| formula | space group | case | functional | result |
|---|---|---|---|---|
| CaI3Tl | Pnma | - | a learned potential, harmonic, on a structure that the potential relaxed and DFT didn't | upper-to-lower edge frequency ratio of the lowest phonon band gap (machine-learning potential, 1 if no gap) 1.63; vibrational zero-point energy calculated with a machine learning force field 15.1 meV/atom; vibrational contribution to the entropy at T = 298 K (ML potential) 270.0 J/(mol K) |
| BaF6Te | Pm | - | a learned potential, harmonic, on a structure that the potential relaxed and DFT didn't | upper-to-lower edge frequency ratio of the lowest phonon band gap (machine-learning potential, 1 if no gap) 1.03; vibrational zero-point energy calculated with a machine learning force field 46.7 meV/atom; vibrational contribution to the entropy at T = 298 K (ML potential) 227.2 J/(mol K) |
| RbBe2F5 | P31m | - | PET-MAD, harmonic (on a structure that the potential relaxed and DFT didn't) | upper-to-lower edge frequency ratio of the lowest phonon band gap (machine-learning potential, 1 if no gap) 1.1; vibrational zero-point energy calculated with a machine learning force field 71.8 meV/atom; vibrational contribution to the entropy at T = 298 K (ML potential) 180.0 J/(mol K); harmonic heat capacity at 298 K by a learned potential 145.6 J/(mol K) |
| AsCsSr | P4/nmm | element: Sr | PET-OMAD, harmonic (on a structure that the potential relaxed and DFT didn't) | upper-to-lower edge frequency ratio of the lowest phonon band gap (machine-learning potential, 1 if no gap) 1; vibrational zero-point energy calculated with a machine learning force field 16.5 meV/atom; vibrational contribution to the entropy at T = 298 K (ML potential) 151.5 J/(mol K); harmonic heat capacity at 298 K by a learned potential 73.5 J/(mol K); centroid of the Sr partial VDOS from a machine-learned force field (MLFF) 110 cm⁻¹; rms displacement of Sr along one axis at 298 K from a machine-learned potential 0.134 angstrom |
| YSbF6 | Pm | - | a learned potential, harmonic, on a structure that the potential relaxed and DFT didn't | upper-to-lower edge frequency ratio of the lowest phonon band gap (machine-learning potential, 1 if no gap) 1; vibrational zero-point energy calculated with a machine learning force field 48.2 meV/atom; vibrational contribution to the entropy at T = 298 K (ML potential) 198.4 J/(mol K) |
| CaLi4S2Se | R-3m | - | a learned potential, harmonic, on a structure that the potential relaxed and DFT didn't | upper-to-lower edge frequency ratio of the lowest phonon band gap (machine-learning potential, 1 if no gap) 1; vibrational zero-point energy calculated with a machine learning force field 49.2 meV/atom; vibrational contribution to the entropy at T = 298 K (ML potential) 184.8 J/(mol K) |
| AgCuS | Cmcm | element: Cu | PET-OMAD, harmonic (on a structure that the potential relaxed and DFT didn't) | upper-to-lower edge frequency ratio of the lowest phonon band gap (machine-learning potential, 1 if no gap) 1.26; vibrational zero-point energy calculated with a machine learning force field 30.3 meV/atom; vibrational contribution to the entropy at T = 298 K (ML potential) 116.1 J/(mol K); harmonic heat capacity at 298 K by a learned potential 69.6 J/(mol K); centroid of the Cu partial VDOS from a machine-learned force field (MLFF) 135 cm⁻¹; rms displacement of Cu along one axis at 298 K from a machine-learned potential 0.129 angstrom |
| BaSe4Tl2 | I422 | element: Ba | PET-OMAD, harmonic (on a structure that the potential relaxed and DFT didn't) | upper-to-lower edge frequency ratio of the lowest phonon band gap (machine-learning potential, 1 if no gap) 1.19; vibrational zero-point energy calculated with a machine learning force field 18.8 meV/atom; vibrational contribution to the entropy at T = 298 K (ML potential) 333.2 J/(mol K); harmonic heat capacity at 298 K by a learned potential 170.1 J/(mol K); centroid of the Ba partial VDOS from a machine-learned force field (MLFF) 73 cm⁻¹; rms displacement of Ba along one axis at 298 K from a machine-learned potential 0.134 angstrom |
| La2SnSe4 | I212121 | - | a learned potential, harmonic, on a structure that the potential relaxed and DFT didn't | upper-to-lower edge frequency ratio of the lowest phonon band gap (machine-learning potential, 1 if no gap) 1; vibrational zero-point energy calculated with a machine learning force field 21.0 meV/atom; vibrational contribution to the entropy at T = 298 K (ML potential) 299.6 J/(mol K) |
| AlPdZr4 | I422 | - | PET-OMat, harmonic (on a structure that the potential relaxed and DFT didn't) | upper-to-lower edge frequency ratio of the lowest phonon band gap (machine-learning potential, 1 if no gap) 1.64; vibrational zero-point energy calculated with a machine learning force field 27.3 meV/atom; vibrational contribution to the entropy at T = 298 K (ML potential) 223.8 J/(mol K); harmonic heat capacity at 298 K by a learned potential 142.2 J/(mol K) |
| Ta3BTe3 | P63/m | element: Te | a learned potential, harmonic, on a structure that the potential relaxed and DFT didn't | upper-to-lower edge frequency ratio of the lowest phonon band gap (machine-learning potential, 1 if no gap) 1.04; vibrational zero-point energy calculated with a machine learning force field 33.0 meV/atom; vibrational contribution to the entropy at T = 298 K (ML potential) 247.8 J/(mol K); centroid of the Te partial VDOS from a machine-learned force field (MLFF) 137 cm⁻¹; rms displacement of Te along one axis at 298 K from a machine-learned potential 0.075 angstrom |
| GdH6Ir | F-43m | element: H | a learned potential, harmonic, on a structure that the potential relaxed and DFT didn't | upper-to-lower edge frequency ratio of the lowest phonon band gap (machine-learning potential, 1 if no gap) 2.19; vibrational zero-point energy calculated with a machine learning force field 171.3 meV/atom; vibrational contribution to the entropy at T = 298 K (ML potential) 102.4 J/(mol K); centroid of the H partial VDOS from a machine-learned force field (MLFF) 1187 cm⁻¹; rms displacement of H along one axis at 298 K from a machine-learned potential 0.167 angstrom |